Simulation summary

When MnAu5 [P-62m] is calculated with PBEsol, the unit cell volume (Z = 1) is 99.63 Å³. We ran r2SCAN on Zr3Ti3Mo4Te3Se4S13 [P3] and found that its unit cell volume is 708.3 Å³ and its number of formula units Z is 1. We ran PET-MAD-S 1.6 (machine-learned potential) on LiVO2 [No. 166] and found that its unit cell volume (hexagonal axes, 12 atoms) is 98.81 Å³. We ran PBE+D3(BJ) on BiTaC2 [P63mc] and found that its unit cell volume (Z = 2) is 148.8 Å³. When TiPt2NiSi4 [No. 6] is calculated with PET-OMat-S (machine-learned potential), the unit cell volume is 117.9 Å³ and the number of atoms in the cell is 8. When Zr3P [No. 62] is calculated with PBEsol, the unit cell volume (16 atoms) is 307.4 Å³. We ran PET-OMat-S (machine-learned potential) on In5P2As3 [Imm2] and found that its unit cell volume (20 atoms) is 566.5 Å³. When SrGe2Br6 [No. 205] is calculated with HSE06, the unit cell volume is 1570 Å³ and the number of formula units Z is 4. When CuHg2AlS4 [I-42m] is calculated with r2SCAN, the unit cell volume (16 atoms) is 350.2 Å³. When Mo2Ag2Cu [I4mm] is calculated with optB88-vdW, the unit cell volume (Z = 2) is 155.3 Å³ and the volume per atom is 15.53 Å³. We ran PBEsol+D3(BJ)-ATM on In3GaSbP3 [R3m] and found that its unit cell volume (hexagonal axes) is 608.9 Å³ and its number of atoms in the cell is 24. We ran r2SCAN on Np3Ir2Ga9 [No. 44] and found that its unit cell volume (Z = 2) is 526.4 Å³. We ran PBEsol on Mn2Fe3Al3 [No. 71] and found that its unit cell volume is 177.7 Å³ and its number of atoms in the cell is 16. We ran MACE-MPA-0+D3(BJ) (machine-learned potential) on Na2CaZrO4 [C2/m] and found that its unit cell volume (16 atoms) is 207.1 Å³. When (PH3S)(PH3Se) [No. 160] is calculated with r²SCAN+D4, the unit cell volume (hexagonal axes, 30 atoms) is 413.7 Å³. We ran PBE on CdV2O6 [Fm-3m] and found that its unit cell volume is 420.2 Å³ and its number of formula units Z is 4. When NaCu3Te2 [R-3m] is calculated with r²SCAN+rVV10, the unit cell volume (hexagonal axes) is 363.6 Å³ and the number of formula units Z is 3. When CsBa3(CN2)(N3)F4 [No. 67] is calculated with r²SCAN+rVV10, the unit cell volume (Z = 4) is 1054 Å³. When Ba2Ac2S5 [No. 64] is calculated with r²SCAN+rVV10, the unit cell volume is 1029 Å³ and the number of formula units Z is 4. We ran r2SCAN on LuAgSeTe [No. 166] and found that its unit cell volume (hexagonal axes, Z = 6) is 632.7 Å³. We ran MS0 on RbAgS [No. 187] and found that its unit cell volume (Z = 1) is 82.63 Å³ and its volume per atom is 27.54 Å³. When CoAg [P-6m2] is calculated with EAM (force field), the unit cell volume (2 atoms) is 28.56 Å³. We ran r²SCAN+rVV10 on CuSbTe [No. 12] and found that its unit cell volume is 334.8 Å³ and its number of formula units Z is 4. When AgGaSiSe4 [I-4] is calculated with r²SCAN+rVV10, the unit cell volume is 338.9 Å³ and the number of formula units Z is 2. We ran r²SCAN+rVV10 on InSn2Sb [No. 122] and found that its unit cell volume (16 atoms) is 563.5 Å³. When CoFe [No. 67] is calculated with PBE, the unit cell volume (Z = 4) is 91.15 Å³. When Cs2SnHgBr6 [No. 148] is calculated with PBEsol, the unit cell volume (hexagonal axes) is 1072 Å³ and the number of atoms in the cell is 30. When TiCo2Al [P4/mmm] is calculated with MACE-MPA-0 (machine-learned potential), the unit cell volume is 49.81 Å³, the number of formula units Z is 1 and the volume per atom is 12.45 Å³. We ran r²SCAN+U on CsRa2Cr2F11 [I4/mmm] and found that its unit cell volume is 577.9 Å³ and its number of formula units Z is 2. When B20 RuGe [No. 198] is calculated with PBEsol, the unit cell volume is 115.7 Å³ and the number of atoms in the cell is 8. When Sc3PS2 [No. 71] is calculated with PBEsol, the unit cell volume (12 atoms) is 209.1 Å³. We ran PBE on La2FeBiO6 [No. 148] (remark: not the ground state) and found that its unit cell volume (hexagonal axes) is 448.0 Å³ and its number of formula units Z is 3.